crystal	space group	method	result
CsGdMnSe<sub>3</sub>	Cmcm, no. 63	r2SCAN+rVV10	volume of the unit cell (24 atoms) 735.4 Å³; volume per atom 30.64 Å³
GaTa4Te4Se4	F-43m	r2SCAN	volume of the unit cell 1318 Å³; number of atoms in the cell 52
Hf<sub>3</sub>Sn	I4/mmm, no. 139	BEEF-vdW	volume of the unit cell (Z = 2) 176.5 Å³
Fe<sub>2</sub>C	Pnnm, no. 58	PBEsol	volume of the unit cell 55.38 Å³; number of formula units Z 2
La<sub>2</sub>Ni<sub>3</sub>MnGa<sub>4</sub>	P-4m2, no. 115	PBEsol	volume of the unit cell 171.6 Å³; number of atoms in the cell 10
NiCuAl<sub>2</sub>	P4/mmm, no. 123	r2SCAN	volume of the unit cell (Z = 1) 49.04 Å³
K<sub>2</sub>Mg<sub>2</sub>Si<sub>2</sub>O<sub>7</sub>	P-31m, no. 162	PBEsol	volume of the unit cell 147.6 Å³; number of formula units Z 1; volume per atom 11.35 Å³
Rb2SbCl3F2	P-1	r2SCAN+rVV10	volume of the unit cell 609.8 Å³; number of formula units Z 3; volume per atom 25.41 Å³